Simulation summary

At the vdW-DF3-opt2 level, WSeS (space group #6) shows a volume of the conventional unit cell (Z = 8) of 461.5 Å³ and a volume per atom of 19.23 Å³. According to r²SCAN+U+rVV10, CoSiF6·6H2O (space group #2) has a volume of the conventional unit cell of 225.7 Å³, a number of atoms in the cell of 26 and a volume per atom of 8.680 Å³. According to OFR2, Ag2Li (space group #227) has a volume of the conventional unit cell of 450.0 Å³ and a number of atoms in the cell of 24. At the r²SCAN level, SnRuSc2 (space group #123) shows a volume of the conventional unit cell (Z = 1) of 79.18 Å³. At the r²SCAN level, A15 PtMo3 shows a volume of the conventional unit cell (Z = 2) of 123.8 Å³ and a volume per atom of 15.48 Å³. At the PET-OMat-S (machine-learned potential) level, LiVF3 (space group R3c) shows a volume of the conventional unit cell (hexagonal axes) of 347.0 Å³ and a number of atoms in the cell of 30. According to SCAN, Mg2La (space group #227) has a volume of the conventional unit cell of 669.4 Å³ and a number of atoms in the cell of 24. At the PBEsol level, Cd8S3SeTe4 (space group #156) shows a volume of the conventional unit cell of 474.8 Å³ and a number of formula units Z of 1. According to r²SCAN+rVV10, wurtzite GeSi (space group P63mc) has a volume of the conventional unit cell (4 atoms) of 84.56 Å³. At the r²SCAN level, Ti3TaCu3 (space group R3m) shows a volume of the conventional unit cell (hexagonal axes) of 321.8 Å³, a number of atoms in the cell of 21 and a volume per atom of 15.32 Å³. At the r²SCAN level, Zn4AgZr (space group #216) shows a volume of the conventional unit cell of 381.6 Å³ and a number of atoms in the cell of 24. According to r²SCAN+rVV10, 6R-TaS2 has a volume of the conventional unit cell (hexagonal axes) of 348.3 Å³ and a number of atoms in the cell of 18. According to r²SCAN+U, CuCaO2 (space group #65) has a volume of the conventional unit cell of 191.2 Å³, a number of atoms in the cell of 16 and a volume per atom of 11.95 Å³. According to rMS-RPBEl, AuRuZr4 (space group #123) has a volume of the conventional unit cell of 120.4 Å³ and a number of atoms in the cell of 6. According to PBEsol, Ti4CN3 (space group #221) has a volume of the conventional unit cell (8 atoms) of 75.39 Å³ and a volume per atom of 9.424 Å³. At the r²SCAN+U level, RuNiMgO4 (space group #74) shows a volume of the conventional unit cell of 305.5 Å³ and a number of atoms in the cell of 28. According to LDA, MgTiO3 (space group Cm) has a volume of the conventional unit cell of 190.8 Å³, a number of atoms in the cell of 20 and a volume per atom of 9.539 Å³. According to r²SCAN, PbSrCs2Cl6 (space group #225) has a volume of the conventional unit cell (40 atoms) of 1463 Å³. At the r²SCAN level, LiPtAu2O4 (space group C2/m) shows a volume of the conventional unit cell of 193.8 Å³ and a number of atoms in the cell of 16. According to r²SCAN, Ta2SrO6 (space group #12) has a volume of the conventional unit cell of 264.6 Å³ and a number of atoms in the cell of 18. According to r²SCAN+D3(BJ), Sn3V2Se10 (space group #164) has a volume of the conventional unit cell of 358.6 Å³ and a number of atoms in the cell of 15. At the r²SCAN level, thiogallate-type Al2CdSe4 shows a volume of the conventional unit cell (14 atoms) of 365.0 Å³. At the PBE level, Sn5SSeTe3 (space group #107) shows a volume of the conventional unit cell of 615.4 Å³ and a number of formula units Z of 2. According to r²SCAN, ZrAuPO5 (space group #15) has a volume of the conventional unit cell of 444.1 Å³, a number of atoms in the cell of 32 and a volume per atom of 13.88 Å³.